DFT-r2SCAN predicts that Li₄PdNp₃S₈ [C2/m, no. 12] has a spin contribution to the total magnetic moment with SOC of 3.15 μB per formula unit.
DFT-PBEsol gives Sc2CuAgSn2S6 [Cm] (remark: doubtful) an εs of 40.3.
DFT-r2SCAN predicts that Ti10Ge6C [P-31m] has an interband contribution to ε2 at 3 eV of 13 and an interband contribution to ε2 at 5 eV of 12.
DFT-r2SCAN predicts that Ta₄Co₂₅ [I4̄3m, no. 217] has a mass density of 10.83 g/cm³, a cohesive energy of 5.22 eV per atom and a density of states at the Fermi energy of 0.76 per eV per atom.
DFT-PBEsol predicts that InSnSb [P6₃mc, no. 186] (+2.4% uniaxial strain along [0001]) has a frequency of the lowest Γ-point optical mode (negative values denote imaginary frequencies) of 46.70 cm^-1.
DFT-r2SCAN gives ScInZnSe₃ [P2₁/m, no. 11] a hole effective mass (harmonic mean over directions) of 0.548 m_e.
r2SCAN+rVV10 and r2SCAN gives HgBeTe₂ [Cm, no. 8] a maximum squared thickness-shear coupling factor of 0.4 %, a max. e31,f (clamped film) of 0.21 C m⁻² and a (e31,f²/ε)_max of 0.34 GPa.
r2SCAN+rVV10 predicts that RbPd₂Se₃ [R3̄m, no. 166] has a ⟨q_Bader⟩(Rb) of 0.81 e, a ⟨q_Bader⟩(Pd) of 0.17 e and a ⟨q_Bader⟩(Se) of -0.38 e.
DFT-r2SCAN predicts that ScIn₃S₆ [R3, no. 146] has an average on-site IFC (Sc) of 122 N/m, an average on-site IFC (In) of 113 N/m and an average on-site IFC (S) of 114 N/m.
r2SCAN+rVV10 gives amorphous In₀.₇₆Ga₀.₁₈Zn₀.₀₆O₁.₄₇ (remark: a learned potential made the glass) a ρ of 6.538 g/cm³, a modulus of elasticity in tension of 104.757 GPa, a mean cation coordination number of 5.273, an average bond length d_avg of 2.105 Å and a formation energy relative to the pure elements of -1.811 eV per atom.
DFT-PBEsol predicts that InAl₃P₂As₂ [Amm2, no. 38] (+2.4% uniaxial strain along [100]) has a frequency of the lowest Γ-point optical mode (negative values denote imaginary frequencies) of 53.54 cm^-1, a mean phonon thermal conductivity κph at a temperature of 300 K of 22.60 W m⁻¹ K⁻¹ and a Tr(κL)/3 at 300 K with zero isotopic mass variance of 22.64 W m⁻¹ K⁻¹.
GLLB-SC gives AlBN₂ [P4̄m2, no. 115] (-3% biaxial strain in the (110) plane) an electron effective mass of 0.44 m_e.
PBEsol + SOC gives HgSb₂ [P3̄m1, no. 164] an ωp (E ∥ a) of 5.7 eV and a ħω_p,c of 6.1 eV.
HSE06 + SOC predicts that electrons as charge carriers in BaSeF₆ [R3̄m, no. 166] has a Seebeck coefficient at 600 K and a carrier concentration of 1e+18 cm⁻³ of -780 uV/K, a Seebeck coefficient at 600 K and a carrier concentration of 1e+19 cm⁻³ of -582 uV/K, a Seebeck coefficient at 600 K and a carrier concentration of 1e+20 cm⁻³ of -384 uV/K and a Seebeck coefficient at 600 K and a carrier concentration of 1e+21 cm⁻³ of -191 uV/K.
an optimally tuned hybrid with spin-orbit coupling gives AgHgSF [Pmma] a calculated electronic band gap of 2.09 eV.
DFT-r2SCAN gives LuMg₄Al₃Cr₄S₁₆(110) [P2/m, no. 10] (remark: may be polar) an E_surf of 0.81 J/m2.
r2SCAN+rVV10 gives amorphous Hf41Si32Al27 oxide (remark: a learned potential made the glass) a mean Born effective charge of aluminum of 2.91 e, a mean Born effective charge of hafnium of 4.61 e, a mean Born effective charge of oxygen of -2.01 e and a mean Born effective charge of silicon of 3.41 e.
DFT-r2SCAN gives Y₃Fe₇Co₂ [R3̄m, no. 166] a resistivity–mean free path product along the worst axis of 34.7 ×10⁻¹⁶ Ω m² and a transport spin polarization of 31 %.
r2SCAN with HSE06 band edges gives TaC/ZnTe(110) (remark: this method failed a lab check: a barrier's change between two contacts on one III–V crystal; this method failed a lab check: a barrier's change between two nitrides or other such compounds on Si or Ge) an n-type SBH of 1.33 eV and a p-type SBH of 0.632 eV.
DFT-r2SCAN predicts that Mg₄RhIrSi₂ [P6̄m2, no. 187] has an average atomic basin volume of magnesium from Bader analysis of 6.2 Å3, an average atomic basin volume of rhodium from Bader analysis of 33.2 Å3, an average atomic basin volume of iridium from Bader analysis of 37.0 Å3 and an average atomic basin volume of silicon from Bader analysis of 18.9 Å3.
r2SCAN with HSE06 band edges predicts that In_Ra in Ra₂In₂O₅ [Ima2, no. 46] has a (+/0) thermodynamic transition level above the valence band edge of 1.87 eV and a (+/0) thermodynamic transition level below the conduction band edge of 0.01 eV.
r2SCAN+rVV10 predicts that Tl₅Ca₃Cl₁₂ [P6̄2m, no. 189] has a resistivity–mean free path product along the worst axis of 257 ×10⁻¹⁶ Ω m².
DFT-r2SCAN predicts that Rh₅IrB₄ [C2/m, no. 12] has an ε′(633 nm) of -3.8 and an imaginary part of the dielectric constant at a wavelength of 633 nm of 17.
r2SCAN+rVV10 gives AsP [R3̄m, no. 166] a first-neighbor distance r(As–P) of 2.39 Å.
DFT-PBEsol gives Li₃NiIr₅Zn(100) [Cm, no. 8] (no spin) an E_surf of 1.77 J/m2.
r2SCAN+rVV10 predicts that Tl3BiSb2Te6 [C2/m] has a valence-band separation Ev1 − Ev2 of 0.78 eV.
r2SCAN shifted to the HSE06 gap gives Cs₂RbIn₉ [I4̄m2, no. 119] a calculated excess of the optical onset over the energy gap of 0.15 eV, an E_onset (direct absorption, α = 10/μm) of 0.61 eV, a direct absorption coefficient at 589 nm of 91 per μm and an ideal solar conversion efficiency of a 0.5 micron thick PV cell without phonon-assisted absorption of 3.2 %.
GW (G0W0 from HSE06) gives Cu₂ZnSnS₃Se [P1, no. 1] (-1% uniaxial strain along [010]) a calculated electronic band gap of 1.02 eV.
r2SCAN+U gives KFeCl2F [P4/mmm] a site-averaged Fe spin moment (incl. induced contributions) of 4 μB.
DFT-r2SCAN gives KLu₂CuS₄ [Cmcm, no. 63] a volume per atom of 21.6 Å³/atom.
DFT-HSE06 gives aluminum oxychloride(001) [Pmmn, no. 59] (terminated by Cl over Al, from the bulk band edges) a surface IP of 8.84 eV.
r2SCAN+rVV10 gives AgTeBr4 [Cccm] an ε′(633 nm) of -0.18 and an imaginary part of the dielectric constant at a wavelength of 633 nm of 2.0.